Formula	Symmetry	Method	Result
WVSi2C4	P3m1	PBEsol+DMFT	electronic specific heat coefficient Cel/T 7.184 mJ/(mol K²)
Zr3TaGa2N2	P3m1	PBEsol+DMFT at 600 K with a fixed double counting	magnetic-ion contribution to the states at the poorer edge of the DMFT gap (0 if there is no gap or a wide band sets it) 0.00 %; electronic heat capacity coefficient by DMFT 8.40 mJ/(mol K²)
triclinic Ca3Cm2Sb3O14	P-1	r²SCAN	energy above the ground-state hull 0.0 meV atom⁻¹; E_coh per atom 5.37 eV atom⁻¹; DOS at EF 0.05 per eV per atom; band value of the electronic specific heat coefficient 0.14 ×10⁻⁴ k_B/K per atom; D_calc 6.88 g/cc; M_tot 13 μB per formula unit
tetragonal MnNiPdAl intermetallic	I-4m2	r²SCAN	energy above the ground-state hull 58 meV atom⁻¹; E_coh per atom 4.46 eV atom⁻¹; DOS at EF 0.37 per eV per atom; band value of the electronic specific heat coefficient 3.48 mJ/(mol K²); D_calc 7.69 g/cc